Calculated properties

Fe6GaTi (space group Cmmm, no. 65); r²SCAN; DOS at the Fermi level 0.40 per eV per atom
MgNi2Pt9 (space group P4/mmm, no. 123); r2SCAN + spin-orbit coupling; magnetocrystalline anisotropy energy per unit volume 0.80 MJ/m³; magnetocrystalline anisotropy energy 0.43 meV per magnetic atom
PbFCl-type FNdS, Br incorporated on the S sublattice; r2SCAN with HSE06 band edges (remark: further charges may be stable; 4f levels left out); (+/0) defect level above the top of the valence band 2.13 eV; (+/0) defect level below the bottom of the conduction band 0.02 eV
Al2CuHf (space group P4/mmm, no. 123), vanadium incorporated on the Hf sublattice, 1/8 substitution; PET-OMat-S (machine-learned potential); substitution energy 0.68 eV
KNbO6Y2 (space group C2/m, no. 12); r²SCAN; electron effective mass along the b axis 2.1 mₑ; electron effective mass me* at 4° from the (001) normal 15 mₑ; electron effective mass at 4° from the a axis 34 mₑ
Fr2AgCmBr6 (space group Fm-3m, no. 225); r2SCAN+rVV10; dNN(Ag–Br) 2.82 angstrom; minimum Cm–Br interatomic distance 2.83 angstrom; dNN(Fr–Br) 3.99 angstrom
interface of InGaAs (In fraction 0.75) with GaAsSb (Sb fraction 0.9375), strained to AlAs0.25Sb0.75 (001); HSE06 + spin-orbit coupling; CBO (GaAs0.0625Sb0.9375 − In0.75Ga0.25As) 0.835 eV; VBO (In0.75Ga0.25As − GaAs0.0625Sb0.9375) -0.563 eV; computed Eg(In0.75Ga0.25As) 0.319 eV; computed Eg(GaAs0.0625Sb0.9375) 0.592 eV
BeS2Zn (space group P3m1, no. 156); r²SCAN; √⟨u²⟩ per Cartesian component for Zn at 0 K 0.045 angstrom; √⟨u²⟩ per Cartesian component for Be at 0 K 0.070 angstrom; √⟨u²⟩ per Cartesian component for S at 0 K 0.048 angstrom
Ag2EuS4Sn (space group I222, no. 23), 119Sn Mössbauer spectrum; r²SCAN; Sn isomer shift relative to CaSnO3 or SnO2 1.39 mm/s; Sn quadrupole splitting -0.05 mm/s; Vzz at the Sn nucleus 0.62 ×10²¹ V/m²; EFG asymmetry parameter η at the Sn site 0.16
Cl6CsMgY (space group P312, no. 149); r2SCAN+rVV10; computed energy band gap 5.81 eV
CaGaHSn (space group P3m1, no. 156); r²SCAN; enthalpy of formation -0.47 eV/atom
Mg(0001)/Ta2B(001) interface; r2SCAN+rVV10; work of separation (WoS) 2.51 J m⁻²; d_min (film–substrate) 2.89 angstrom; work function difference (Mg minus Ta2B) -1.16 eV